Computed values

r2SCAN meta-GGA gives GdPaO4 (I41/amd) a magnetic moment of 0.00 μB per formula unit.
rev-vdW-DF2 predicts that Sb$_4$Te$_3$Se$_3$ (Cm) has a magnetic moment of 0.00 μB per formula unit.
r2SCAN meta-GGA gives BaMg$_2$Si$_2$O$_7$ (Pnma) a magnetic moment of 0.00 μB per formula unit.
MS1 gives Ag2Fe2Rh8Al3Ga (I4/mmm) (remark: another spin order may be lower) a magnetic moment of 9.40 μB per formula unit.
DFT (PBEsol) predicts that Li$_2$IrBr$_6$ (P$\bar{3}$1m) (remark: another spin order may be lower) has a magnetic moment of 0.66 μB per formula unit.
MS-PBEl gives EuAg2Si2 (I4/mmm) (remark: other calculations of this phase find no net moment) a magnetic moment of 6.78 μB per formula unit.
r2SCAN meta-GGA gives MoO$_2$ (Pnma) a magnetic moment of 0.00 μB per formula unit.
r2SCAN meta-GGA gives MoSbAs (C2/m) a magnetic moment of 0.00 μB per formula unit.